Calculated properties

With HSE06, we obtain for Pd5HgSe (palladium mercury selenide) [P4/mmm] a calculated band-gap energy (incl. SOC) of 0.00 eV.
Calculations on ordered HgS0.2Te0.8 [Imm2] with r2SCAN yield a lowest zone-center optical phonon frequency (negative if imaginary) of 14.79 cm-1.
With r2SCAN, we obtain for ordered Mg0.75Hg0.25S [P-43m] a stiffness matrix element C11 of 73.7 GPa, a stiffness matrix element C12 of 52.4 GPa and a stiffness matrix element C44 of 28.7 GPa.
Calculations on BiMn2O2(PO4) [Pnma] (at 300 kelvin) with r²SCAN+U yield a heat capacity at constant volume (Cv) of 2.33 MJ/(m³ K).
Calculations on holes in CaGaB3O7 [Cmme] with r²SCAN + SOC yield a thermopower S with 1e+18 carriers/cm³ at 900 K of 815 μV/K, a thermopower S with 1e+19 carriers/cm³ at 900 K of 617 μV/K, a thermopower S with 1e+20 carriers/cm³ at 900 K of 420 μV/K and a thermopower S with 1e+21 carriers/cm³ at 900 K of 230 μV/K.
With r²SCAN with HSE06 band edges, we obtain for S on O's site in CaH2P2O7 [C2/c] (site 4e at 0 0.53 0.25) (remark: further charges may be stable) a (2+/+) CTL above the VBM of 0.44 eV, a (2+/+) CTL below the CBM of 7.26 eV, a (+/0) CTL above the VBM of 1.29 eV and a (+/0) CTL below the CBM of 6.41 eV.
Calculations on Cs2KSn2Cl7 [I4/mmm] with r2SCAN yield a r²SCAN energy gap without spin-orbit interaction of 1.54 eV.
Calculations on K3Rh9In3Sn8 [P-6m2] with r²SCAN+rVV10 yield a volumetric mass density of 7.08 g cm⁻³, a signed distance to the hull of all other phases (positive above) of 68 meV/atom, an energy of cohesion of 4.35 eV/atom and a N(EF) of 0.73 per eV per atom.
Calculations on SrAl2O(BO3)2 [R-3c] with r2SCAN yield an electron density-of-states effective mass of 0.54 m₀, a Nc at 300 K of 1e+19 cm⁻³, an energy distance from the lowest conduction band to the next of 0.54 eV, an effective mass (holes) of 12 m₀, a hole density-of-states effective mass of 17 m₀ and an effective density of states in the valence band at 300 K of 1.8e+21 cm⁻³.
Calculations on NbMnRuRh intermetallic [F-43m] with r2SCAN yield a CIELAB lightness L* of 81, a CIELAB a* of -2, a color parameter b* of -1 and a chroma in the CIE L*a*b* colour space of 2.
With r2SCAN, we obtain for Cs2HfF6 (cesium hafnium fluoride) [P-3m1] an EFG tensor eigenvalue Vzz for Cs of -0.83 ×10²¹ V/m², a η of the EFG at Cs of 0.00, a magnitude of the Cs quadrupole coupling constant of 0.069 MHz, a highest-frequency Cs NQR line of 0.015 MHz, an EFG tensor eigenvalue Vzz for Hf of 9.44 ×10²¹ V/m² and a η of the EFG at Hf of 0.00.
Calculations on P substituting for O (next to 4 Sc) in ScO2 [C2/m] (1 in 16) with HSE06 yield a calculated widest band gap in the vicinity of the Fermi level of 1.942 eV, a calculated energy gap between occupied and unoccupied states of 1.942 eV, a net spin magnetisation per cell of 1 μ_B and a max. atomic spin moment ms of 0.165 μ_B.